Calculated properties

| formula | symmetry | method | result |
|---|---|---|---|
| Al<sub>4</sub>AuPd<sub>3</sub> | #146 | DFT-r2SCAN | density of states at the Fermi energy including spin-orbit interaction 0.19 per eV per atom |
| NiPdRuTa | #47 | DFT-r2SCAN | single-crystal elastic constant C11 370 GPa; single-crystal elastic constant C12 231 GPa; single-crystal elastic constant C13 190 GPa; single-crystal elastic constant C22 360 GPa; single-crystal elastic constant C23 180 GPa; single-crystal elastic constant C33 339 GPa |